First-principles data

We ran r2SCAN+rVV10 on Cu5Te2F (P-3m1) and found that its energy of formation is -0.25 eV per atom.
We ran GGA-PBEsol on ordered Zr0.25Hf0.75N (Cmmm) (cell parameters taken from ZrTi3N4) and found that its mean distance to the nearest neighbour is 2.140 Å and its mean distance from the Hf site to its 6 nearest neighbours is 2.145 Å.